According to r²SCAN+rVV10 shifted to the HSE06 gap, monoclinic K3PuSb2Te6 in No. 12 has a calculated absorption onset energy minus bandgap of 0.14 eV, a photon energy hν at the 10 per micron onset of direct absorption of 2.80 eV, a direct-transition absorption coefficient α(589 nm) of 1.5 per μm and an ideal solar cell efficiency η (thickness L = 0.5 μm, direct absorption) of 17.3 %.

According to r²SCAN+rVV10, tetragonal Cr2Si in No. 131 has a net magnetic moment μ of 0.00 Bohr magnetons per atom.

At the r²SCAN shifted to the HSE06 gap level, monoclinic AgF4LiO4V2 in No. 13 shows a photon energy hν at the 1 per micron onset of direct absorption of 3.18 eV, a calculated absorption onset energy minus bandgap of 0.01 eV, a photon energy hν at the 10 per micron onset of direct absorption of 3.22 eV, a direct-transition absorption coefficient α(589 nm) of 0.00 per μm and an ideal solar cell efficiency η (thickness L = 0.5 μm, direct absorption) of 2.9 %.

According to r2SCAN meta-GGA, RbEuW2O8 in C2/c has a separation of the two highest valence bands in the VBM spin channel of 0.00 eV.

At the r²SCAN+rVV10 shifted to the HSE06 gap level, C8H2O4Cl4 in P21/c shows a RI at 589 nm (vibration direction 36° from a) of 1.76, a refractive index n along [010] at λ = 589 nm of 1.84 and a principal index of refraction at λ = 589 nm with vibration direction 50° from c of 2.02.

According to r²SCAN with independent particles and HSE06's gap, trigonal Cu5I6Li in No. 156 has a constringence of 17.3, a difference in optical absorption threshold between polarizations of 0.20 eV, an ε∞ (IPA) of 4.94, a maximum theoretical power conversion efficiency (PCE) of a solar absorber layer 500 nm thick of 2.7 % and an absorption coefficient at 589 nm of 0.00 per μm.

At the r²SCAN+U shifted to the HSE06 gap level, FeInVF6 in C2 shows a principal index of refraction at λ = 589 nm with vibration direction 38° from c of 1.65, a refractive index n along [010] at λ = 589 nm of 1.66 and a RI at 589 nm (vibration direction 38° from a) of 1.70.

According to r2SCAN meta-GGA, MoNb on amorphous Al2O3 (remark: a learned potential made the glass) has a work function of the separated electrode of 3.87 eV and an ideal work of separation with unrelaxed surfaces of 2.63 J m-2.

At the r2SCAN meta-GGA level, Ca2MgMoN4 in Pmn21 shows a Frohlich constant for electrons of 2.18, an Eb (electron polaron) of 156 meV, a m*_pol (electron) of 3.0 mₑ, a hole Fröhlich coupling constant of 2.52, a h⁺ polaron binding energy of 183 meV and a polaron effective mass mp* (holes) of 4.5 mₑ.

According to r2SCAN meta-GGA, MgTa4Se8 in P63/mmc has a ħω_p (intraband, unscreened) of 1.24 eV, a lowest plasmon excitation energy of 0.56 eV, a width Δ(ħω) of the transparency band above the plasmon of 0.59 eV, a solar-weighted absorptance of an optically thick sample of 70 %, a T_lum (film thickness 10 nm) of 56 % and a hyperbolic spectral bandwidth Δ(ħω) of 0.00 eV.

According to r²SCAN+rVV10, monoclinic AgK2S8U3 in No. 8 has a formation energy from the elements of -1.50 eV/atom.

According to r2SCAN meta-GGA, tetragonal GaInPt5 in No. 123 has a bare plasma frequency ωpl of 5.37 eV, a √⟨v_F²⟩ of 5.38 ×10⁵ m/s, a figure of merit ρ0λ of 10.6 ×10⁻¹⁶ Ω m², a lowest plasma frequency ωp of 4.68 eV, a maximum plasma frequency of 5.68 eV and a best-axis ρλ of 10.0 ×10⁻¹⁶ Ω m².

At the r2SCAN meta-GGA level, orthorhombic GePtSm in No. 59 shows a number of electrons in occupied 4p states per Ge atom of 2.9 and an occupied Ge 4p band centre relative to EF of -3.23 eV.

At the r²SCAN with HSE06 band edges level, a H interstitial defect (H_i) in tetragonal CaCuN in No. 131 (in the growth that favours it most) shows a defect formation energy of the +1 charge state for EF at the valence band edge of 0.40 eV and a defect formation energy of the -1 charge state for EF at the valence band edge of 2.45 eV.

According to HSE06 hybrid DFT, ZnAlAsO in Pca21 has a calculated lowest direct band-gap energy E_dir of 1.677 eV.

At the r2SCAN meta-GGA level, HgMgSe2 in Cm (at 4 GPa) shows a lowest zone-centre optic mode frequency (negative when imaginary) of 11.68 cm-1.

At the r²SCAN+rVV10 level, orthorhombic NiTa2Te5 in No. 63 shows a Ni 3d partial density of states at the Fermi level per eV per Ni atom of 0.23, a Ta 5d partial density of states at the Fermi level per eV per Ta atom of 0.44, a Te 5s partial density of states at the Fermi level per eV per Te atom of 0.005 and a Te 5p partial density of states at the Fermi level per eV per Te atom of 0.10.

At the r2SCAN meta-GGA level, orthorhombic CaLa6Mg5 in No. 65 shows a g(EF) of 1.02 per eV per atom.

According to r²SCAN+rVV10 shifted to the HSE06 gap, triclinic C15H12BrNO2S in No. 2 has a refractive index n at 57° from [010] (λ = 589 nm) of 1.57, a RI at 589 nm (vibration direction 30° from a) of 2.00 and a principal index of refraction at λ = 589 nm with vibration direction 32° from c of 2.50.

According to r2SCAN meta-GGA, Sr2Pd5Sn4 in Fmmm has a shortest Pd–Sn distance of 2.64 Å and a shortest Sr–Sn distance of 3.48 Å.

At the TASK level, tetragonal GaOSe2Y in No. 129 shows a calculated lowest direct band-gap energy E_dir of 1.702 eV.

According to dielectric-dependent PBE0, a WSe2 monolayer channel with an a-ZrO1.71N0.19 dielectric (remark: a learned potential made the glass; this method failed its lab check) has a calculated band gap of the dielectric of 4.737 eV.

According to r2SCAN meta-GGA, tetragonal Ge4Ni3RhY2 in No. 115 has a product of resistivity and electron mean free path along the least favourable axis of 27.1 ×10⁻¹⁶ Ω m².

At the r2SCAN meta-GGA level, orthorhombic Ru2Si3Y3 in No. 63 shows a formation energy from the elements of -0.91 eV/atom.

According to DFT-LDA, tetragonal Bi3BrO4 in No. 123 has a hole conductivity effective mass (directional harmonic mean) of 2.890 mₑ.

At the r2SCAN meta-GGA level, the (110) surface of monoclinic Au4IrPd11Sb4Sn12 in No. 8 shows a surface energy γ of 0.86 J m-2.

According to r²SCAN+SOC, tetragonal Mg2O4Si in No. 122 has a spin splitting of the valence band of 3 meV and a spin splitting of the conduction band of 0.00 meV.

At the r2SCAN meta-GGA level, WV4 in I4/m (-1% biaxial strain in the (001) plane) shows a cell volume per atom of 13.7 Å3/atom.

According to HSE06 hybrid DFT, tetragonal AlAuSe2 in No. 84 (on the lattice of AgAlSe2) has a calculated electronic band gap of 3.70 eV.

At the DFT (PBEsol) level, rhombohedral InO6Sc2Ti in No. 146 shows a net magnetic moment μ of 0.10 Bohr magnetons per atom.

At the r²SCAN shifted to the HSE06 gap level, monoclinic F4H2Rb2Si in No. 12 shows a refractive index n (λ → ∞) of 1.47, an ε∞ of 2.17, a 589 nm refractive index of 1.48, a Δn(λ → ∞) of 0.022, an optical anisotropy Δn (589 nm) of 0.024 and a constringence of 81.

According to HSE06 hybrid DFT, PdHfF6 in P-31c has a calculated direct gap Eg^dir of 4.43 eV.